Simulation summary

| compound | space group | theory | unit cell volume (36 atoms) [Å³] |
|---|---|---|---|
| KWSbO6 | Ima2 | r²SCAN+rVV10 | 542.9 |